{"compound": "amorphous Ge20As19Se37S24", "method": "r²SCAN+rVV10", "remark": "a learned potential made the glass; this method failed its lab check; its conductivities tend to be low", "Allen-Feldman thermal conductivity (100 K) [W/(m K)]": 0.139, "Allen-Feldman thermal conductivity (150 K) [W/(m K)]": 0.150, "Allen-Feldman thermal conductivity (200 K) [W/(m K)]": 0.155, "Allen-Feldman thermal conductivity (250 K) [W/(m K)]": 0.157, "Allen-Feldman thermal conductivity (400 K) [W/(m K)]": 0.160, "Allen-Feldman thermal conductivity (500 K) [W/(m K)]": 0.161}
{"compound": "a-HfSiZrAlOx (Hf:Si:Zr:Al = 48:25:17:10)", "method": "r²SCAN+rVV10", "remark": "a learned potential made the glass; this method failed its lab check; its conductivities tend to be low", "Allen-Feldman thermal conductivity (600 K) [W/(m K)]": 0.862}
{"compound": "amorphous Sn34Al32In20Ga14 oxide", "method": "r²SCAN+rVV10", "remark": "a learned potential made the glass; this method failed its lab check; its conductivities tend to be low", "Allen-Feldman thermal conductivity (100 K) [W/(m K)]": 0.420, "Allen-Feldman thermal conductivity (150 K) [W/(m K)]": 0.581, "Allen-Feldman thermal conductivity (200 K) [W/(m K)]": 0.698, "Allen-Feldman thermal conductivity (250 K) [W/(m K)]": 0.783, "Allen-Feldman thermal conductivity (400 K) [W/(m K)]": 0.920, "Allen-Feldman thermal conductivity (500 K) [W/(m K)]": 0.963}
{"compound": "a-Ge–Te–Se (33 at.% Ge, 40 at.% Te and 27 at.% Se)", "method": "r²SCAN+rVV10", "remark": "a learned potential made the glass; this method failed its lab check; its conductivities tend to be low", "Allen-Feldman thermal conductivity (600 K) [W/(m K)]": 0.133}
{"compound": "a-Al-Hf-Si-O-N (cation ratio Al:Hf:Si = 70:18:12, N/(N+O) = 0.5)", "method": "r²SCAN+rVV10", "remark": "a learned potential made the glass; this method failed its lab check; its conductivities tend to be low", "Allen-Feldman thermal conductivity (100 K) [W/(m K)]": 0.401, "Allen-Feldman thermal conductivity (150 K) [W/(m K)]": 0.649, "Allen-Feldman thermal conductivity (200 K) [W/(m K)]": 0.849, "Allen-Feldman thermal conductivity (250 K) [W/(m K)]": 1.00, "Allen-Feldman thermal conductivity (400 K) [W/(m K)]": 1.26, "Allen-Feldman thermal conductivity (500 K) [W/(m K)]": 1.34}
{"compound": "a-Ge–As–Sb–Te (14 at.% Ge, 8 at.% As, 14 at.% Sb and 64 at.% Te)", "method": "r²SCAN+rVV10", "remark": "a learned potential made the glass; this method failed its lab check; its conductivities tend to be low", "Allen-Feldman thermal conductivity (100 K) [W/(m K)]": 0.137, "Allen-Feldman thermal conductivity (150 K) [W/(m K)]": 0.142, "Allen-Feldman thermal conductivity (200 K) [W/(m K)]": 0.144, "Allen-Feldman thermal conductivity (250 K) [W/(m K)]": 0.145, "Allen-Feldman thermal conductivity (400 K) [W/(m K)]": 0.146, "Allen-Feldman thermal conductivity (500 K) [W/(m K)]": 0.146}
{"compound": "a-Si–Te–Se (16 at.% Si, 11 at.% Te and 73 at.% Se)", "method": "r²SCAN+rVV10", "remark": "a learned potential made the glass; this method failed its lab check; its conductivities tend to be low", "Allen-Feldman thermal conductivity (600 K) [W/(m K)]": 0.132}
{"compound": "a-Ge–As–Se (44 at.% Ge, 21 at.% As and 35 at.% Se)", "method": "r²SCAN+rVV10", "remark": "a learned potential made the glass; this method failed its lab check; its conductivities tend to be low", "Allen-Feldman thermal conductivity (100 K) [W/(m K)]": 0.185, "Allen-Feldman thermal conductivity (150 K) [W/(m K)]": 0.199, "Allen-Feldman thermal conductivity (200 K) [W/(m K)]": 0.206, "Allen-Feldman thermal conductivity (250 K) [W/(m K)]": 0.209, "Allen-Feldman thermal conductivity (400 K) [W/(m K)]": 0.213, "Allen-Feldman thermal conductivity (500 K) [W/(m K)]": 0.213}
{"compound": "a-Hf-Si-O-N (cation ratio Hf:Si = 74:26, N/(N+O) = 0.43)", "method": "r²SCAN+rVV10", "remark": "a learned potential made the glass; this method failed its lab check; its conductivities tend to be low", "Allen-Feldman thermal conductivity (600 K) [W/(m K)]": 0.862}
{"compound": "a-As–Te–Se (17 at.% As, 64 at.% Te and 19 at.% Se)", "method": "r²SCAN+rVV10", "remark": "a learned potential made the glass; this method failed its lab check; its conductivities tend to be low", "Allen-Feldman thermal conductivity (100 K) [W/(m K)]": 0.127, "Allen-Feldman thermal conductivity (150 K) [W/(m K)]": 0.131, "Allen-Feldman thermal conductivity (200 K) [W/(m K)]": 0.132, "Allen-Feldman thermal conductivity (250 K) [W/(m K)]": 0.133, "Allen-Feldman thermal conductivity (400 K) [W/(m K)]": 0.134, "Allen-Feldman thermal conductivity (500 K) [W/(m K)]": 0.134}
{"compound": "a-Hf-Zr-O-N (cation ratio Hf:Zr = 65:35, N/(N+O) = 0.39)", "method": "r²SCAN+rVV10", "remark": "a learned potential made the glass; this method failed its lab check; its conductivities tend to be low", "Allen-Feldman thermal conductivity (100 K) [W/(m K)]": 0.417, "Allen-Feldman thermal conductivity (150 K) [W/(m K)]": 0.574, "Allen-Feldman thermal conductivity (200 K) [W/(m K)]": 0.694, "Allen-Feldman thermal conductivity (250 K) [W/(m K)]": 0.782, "Allen-Feldman thermal conductivity (400 K) [W/(m K)]": 0.924, "Allen-Feldman thermal conductivity (500 K) [W/(m K)]": 0.968}
{"compound": "a-NbLaTiOx (Nb:La:Ti = 39:37:24)", "method": "r²SCAN+rVV10", "remark": "a learned potential made the glass; this method failed its lab check; its conductivities tend to be low", "Allen-Feldman thermal conductivity (600 K) [W/(m K)]": 0.892}
{"compound": "a-Sn–As–Te (11 at.% Sn, 14 at.% As and 75 at.% Te)", "method": "r²SCAN+rVV10", "remark": "a learned potential made the glass; this method failed its lab check; its conductivities tend to be low", "Allen-Feldman thermal conductivity (600 K) [W/(m K)]": 0.144}
{"compound": "a-AlHfYOx (Al:Hf:Y = 66:24:10)", "method": "r²SCAN+rVV10", "remark": "a learned potential made the glass; this method failed its lab check; its conductivities tend to be low", "Allen-Feldman thermal conductivity (100 K) [W/(m K)]": 0.411, "Allen-Feldman thermal conductivity (150 K) [W/(m K)]": 0.620, "Allen-Feldman thermal conductivity (200 K) [W/(m K)]": 0.785, "Allen-Feldman thermal conductivity (250 K) [W/(m K)]": 0.909, "Allen-Feldman thermal conductivity (400 K) [W/(m K)]": 1.12, "Allen-Feldman thermal conductivity (500 K) [W/(m K)]": 1.19}
{"compound": "amorphous Al38Nb30Mg18Hf14 oxide", "method": "r²SCAN+rVV10", "remark": "a learned potential made the glass; this method failed its lab check; its conductivities tend to be low", "Allen-Feldman thermal conductivity (100 K) [W/(m K)]": 0.416, "Allen-Feldman thermal conductivity (150 K) [W/(m K)]": 0.603, "Allen-Feldman thermal conductivity (200 K) [W/(m K)]": 0.742, "Allen-Feldman thermal conductivity (250 K) [W/(m K)]": 0.845, "Allen-Feldman thermal conductivity (400 K) [W/(m K)]": 1.02, "Allen-Feldman thermal conductivity (500 K) [W/(m K)]": 1.07}
{"compound": "a-HfSiAlOx (Hf:Si:Al = 40:37:23)", "method": "r²SCAN+rVV10", "remark": "a learned potential made the glass; this method failed its lab check; its conductivities tend to be low", "Allen-Feldman thermal conductivity (600 K) [W/(m K)]": 0.884}
{"compound": "a-Ge–Te–Se (8 at.% Ge, 42 at.% Te and 50 at.% Se)", "method": "r²SCAN+rVV10", "remark": "a learned potential made the glass; this method failed its lab check; its conductivities tend to be low", "Allen-Feldman thermal conductivity (100 K) [W/(m K)]": 0.127, "Allen-Feldman thermal conductivity (150 K) [W/(m K)]": 0.132, "Allen-Feldman thermal conductivity (200 K) [W/(m K)]": 0.134, "Allen-Feldman thermal conductivity (250 K) [W/(m K)]": 0.135, "Allen-Feldman thermal conductivity (400 K) [W/(m K)]": 0.136, "Allen-Feldman thermal conductivity (500 K) [W/(m K)]": 0.136}
{"compound": "a-InSnZnGaOx (In:Sn:Zn:Ga = 46:24:20:10)", "method": "r²SCAN+rVV10", "remark": "a learned potential made the glass; this method failed its lab check; its conductivities tend to be low", "Allen-Feldman thermal conductivity (100 K) [W/(m K)]": 0.433, "Allen-Feldman thermal conductivity (150 K) [W/(m K)]": 0.567, "Allen-Feldman thermal conductivity (200 K) [W/(m K)]": 0.661, "Allen-Feldman thermal conductivity (250 K) [W/(m K)]": 0.726, "Allen-Feldman thermal conductivity (400 K) [W/(m K)]": 0.825, "Allen-Feldman thermal conductivity (500 K) [W/(m K)]": 0.855}
{"compound": "a-SiLiGeOx (Si:Li:Ge = 51:34:15)", "method": "r²SCAN+rVV10", "remark": "a learned potential made the glass; this method failed its lab check; its conductivities tend to be low", "Allen-Feldman thermal conductivity (100 K) [W/(m K)]": 0.445, "Allen-Feldman thermal conductivity (150 K) [W/(m K)]": 0.622, "Allen-Feldman thermal conductivity (200 K) [W/(m K)]": 0.743, "Allen-Feldman thermal conductivity (250 K) [W/(m K)]": 0.829, "Allen-Feldman thermal conductivity (400 K) [W/(m K)]": 0.975, "Allen-Feldman thermal conductivity (500 K) [W/(m K)]": 1.03}
{"compound": "an amorphous solid of 12.2% Y2O3, 22.0% Al2O3, 65.8% SiO2 by moles", "method": "r²SCAN+rVV10", "remark": "a learned potential made the glass; this method failed its lab check; its conductivities tend to be low", "Allen-Feldman thermal conductivity (100 K) [W/(m K)]": 0.427, "Allen-Feldman thermal conductivity (150 K) [W/(m K)]": 0.601, "Allen-Feldman thermal conductivity (200 K) [W/(m K)]": 0.723, "Allen-Feldman thermal conductivity (250 K) [W/(m K)]": 0.810, "Allen-Feldman thermal conductivity (400 K) [W/(m K)]": 0.962, "Allen-Feldman thermal conductivity (500 K) [W/(m K)]": 1.02}
{"compound": "a-Sn-Ga-In-O (cation ratio Sn:Ga:In = 46:34:20)", "method": "r²SCAN+rVV10", "remark": "a learned potential made the glass; this method failed its lab check; its conductivities tend to be low", "Allen-Feldman thermal conductivity (600 K) [W/(m K)]": 0.938}
{"compound": "a-Si-Ca-O-N (cation ratio Si:Ca = 67:33, N/(N+O) = 0.18)", "method": "r²SCAN+rVV10", "remark": "a learned potential made the glass; this method failed its lab check; its conductivities tend to be low", "Allen-Feldman thermal conductivity (100 K) [W/(m K)]": 0.448, "Allen-Feldman thermal conductivity (150 K) [W/(m K)]": 0.620, "Allen-Feldman thermal conductivity (200 K) [W/(m K)]": 0.735, "Allen-Feldman thermal conductivity (250 K) [W/(m K)]": 0.817, "Allen-Feldman thermal conductivity (400 K) [W/(m K)]": 0.957, "Allen-Feldman thermal conductivity (500 K) [W/(m K)]": 1.01}
{"compound": "amorphous Bi50Zr50 oxide", "method": "r²SCAN+rVV10", "remark": "a learned potential made the glass; the cells have voids; this method failed its lab check; its conductivities tend to be low", "Allen-Feldman thermal conductivity (100 K) [W/(m K)]": 0.328, "Allen-Feldman thermal conductivity (150 K) [W/(m K)]": 0.457, "Allen-Feldman thermal conductivity (200 K) [W/(m K)]": 0.552, "Allen-Feldman thermal conductivity (250 K) [W/(m K)]": 0.617, "Allen-Feldman thermal conductivity (400 K) [W/(m K)]": 0.716, "Allen-Feldman thermal conductivity (500 K) [W/(m K)]": 0.745}
{"compound": "a-Sb–Te (58 at.% Sb and 42 at.% Te)", "method": "r²SCAN+rVV10", "remark": "a learned potential made the glass; this method failed its lab check; its conductivities tend to be low", "Allen-Feldman thermal conductivity (600 K) [W/(m K)]": 0.169}